formula	space group	method	result
SnSiO4	F-43m	LAK	cell volume 537.1 Å³; number of formula units Z 4
CoNi2Si6	Immm, no. 71	DFT-PBE	cell volume (Z = 2) 236.0 Å³
Ba2PdSi	Amm2	DFT-r2SCAN	cell volume 255.2 Å³; number of formula units Z 2; volume per atom 31.90 Å³
Al3Ru3Ta2	Pmmm, no. 47	PET-OMat-S (machine-learned potential)	cell volume (Z = 1) 121.4 Å³